First-principles data

InLaSrO4 (Pca21), H at an interstitial site, under the most favorable growth conditions for the defect / r2SCAN with HSE06 band edges / formation energy with Fermi level at valence band top (charge +1): -1.46 eV / formation energy with Fermi level at valence band top (charge -1): 4.72 eV
PrO (Fm-3m), (110) surface plane, half a layer of PrO termination above PrO / r2SCAN / work function: 2.4 eV
ordered GeTe0.25Se0.75 (R3m) / r2SCAN+rVV10 / elastic constant (C11): 95.4 GPa / elastic constant (C12): 25.8 GPa / elastic constant (C13): 26.9 GPa / elastic constant (C33): 31.6 GPa / elastic constant (C44): 34.0 GPa / elastic constant (C14): 21.3 GPa
IrK2RbH6 (Fm-3m) / r2SCAN / electron density of states mass: 1.1 m_e / effective density of conduction states at 300 K: 2.8e+19 per cm³ / distance to the next conduction band: 0.73 eV / hole mass: 31 m_e / hole density of states mass: 49 m_e / effective density of valence states at 300 K: 8.7e+21 per cm³